Calculated properties

GGA-PBEsol run on intermetallic Fe4PdNi7 (space group P-1, No. 2) finished: magnetic moment = 15.42 μB/formula unit
HSE06+D3(BJ) run on VPt2SSe5 (space group Cm) (remark: another spin order may be lower) finished: magnetic moment = 1.00 μB/formula unit
r²SCAN run on intermetallic Fe3Pt2Ni3 (space group Pmmm, No. 47) finished: magnetic moment = 12.19 μB/formula unit
r²SCAN run on lanthanum titanium nitride La3Ti2N6 (space group I4/mmm, No. 139) finished: magnetic moment = 0.00 μB/formula unit
HSE06+D3 run on gadolinium dichloride (space group R3m, No. 160) finished: magnetic moment = 8.00 μB/formula unit
r²SCAN run on defect chalcopyrite ZnGa2Se4 (space group I-4) finished: magnetic moment = 0.00 μB/formula unit
r²SCAN run on La4MgO6Te (space group P4/mmm, No. 123) finished: magnetic moment = 0.00 μB/formula unit
RPBE run on yttrium nickel borocarbide (space group I4/mmm, No. 139) finished: magnetic moment = 0.00 μB/formula unit
r²SCAN run on chromium phosphide CrP3 (space group Pnma, No. 62) finished: magnetic moment = 0.00 μB/formula unit
r²SCAN run on UAsS (space group I4/mmm, No. 139) finished: magnetic moment = 2.40 μB/formula unit
r2SCAN+U run on LiFeO2 (space group P41212) finished: magnetic moment = 0.00 μB/formula unit
r²SCAN run on tungsten(VI) oxide (space group Cc, No. 9) finished: magnetic moment = 0.00 μB/formula unit
GGA-PBEsol run on barium iron nitride BaFe2N2 (space group Ibam, No. 72) finished: magnetic moment = 0.00 μB/formula unit
r²SCAN run on palladium selenide Pd3Se (space group Cmcm, No. 63) finished: magnetic moment = 0.00 μB/formula unit
r²SCAN run on sodium manganese hydride Na2MnH6 (space group Fm-3m, No. 225) (remark: another spin order may be lower) finished: magnetic moment = 3.00 μB/formula unit
r2SCAN+U run on AgFe2OF5 (space group Amm2, No. 38) finished: magnetic moment = 0.00 μB/formula unit